With vdW-DF2, we obtain for spinel ZnCr2S4 [Fd-3m] (remark: in its own antiferromagnetic order) a total spin moment of 0.00 μB/formula unit.
With HSE, we obtain for BMg2N3Zn [P6_3/mmc] a total spin moment of 0.00 μB/formula unit.
Calculations on Ag2Li2O3 [I-4m2] with r²SCAN yield a total spin moment of 0.00 μB/formula unit.
With r²SCAN, we obtain for Eu3F5HO [Cm] (remark: the magnetic order is undecided) a total spin moment of 21.0 μB/formula unit.